We ran mBEEF on orthorhombic AgSbTe2 (Amm2) and found that its unit cell volume (8 atoms) is 216.2 Å³.
We ran r2SCAN on PbSnO3 (R3c) and found that its unit cell volume (hexagonal axes) is 409.8 Å³, its number of atoms in the cell is 30 and its volume per atom is 13.66 Å³.
We ran r2SCAN on cubic AgTe2 (Pa-3) and found that its unit cell volume is 345.2 Å³ and its number of atoms in the cell is 12.
We ran r2SCAN on orthorhombic SrZnAl2S5 (P21212) and found that its unit cell volume is 1646 Å³ and its number of atoms in the cell is 72.